Calculated properties

PET-MAD-S 1.6 (machine-learned potential) run on V3Mo2Ru (Cmmm) finished: conventional cell volume = 334.9 Å³, number of atoms in the cell = 24
OFR2 run on CrFe3 (Pm-3m) finished: cell volume (Z = 1) = 43.04 Å³, volume per atom = 10.76 Å³
GGA-PBEsol run on CaPdGaGe (R3m) finished: volume of the unit cell (hexagonal axes, Z = 3) = 245.5 Å³
r²SCAN run on ideal beta-cristobalite silica finished: unit cell volume = 405.7 Å³, number of formula units Z = 8
GGA-PBEsol run on zinc metagermanate (Ibam) finished: unit cell volume (40 atoms) = 533.7 Å³
r²SCAN run on ScNi4Sn (F-43m) finished: cell volume V = 319.7 Å³, number of atoms in the cell = 24
r²SCAN run on GaBAs2 (R3m) finished: unit cell volume (hexagonal axes) = 217.7 Å³, number of atoms in the cell = 12, volume per atom = 18.14 Å³
PET-OMat-S (machine-learned potential) run on SnSi4C2Ge3 (Cm) finished: conventional cell volume = 346.7 Å³, number of formula units Z = 2, volume per atom = 17.34 Å³
LDA run on MnFe2Si (Fm-3m) (remark: not the ground state) finished: unit-cell volume (Z = 4) = 163.4 Å³, volume per atom = 10.21 Å³
r²SCAN run on WMo35N19 (Cm) finished: unit-cell volume = 1304 Å³, number of atoms in the cell = 110
HSE06 run on LaYInAl (Imm2) finished: unit cell volume (8 atoms) = 216.8 Å³, volume per atom = 27.10 Å³
r²SCAN run on Sr2SeH2 (I4/mmm) finished: unit cell volume = 202.6 Å³, number of formula units Z = 2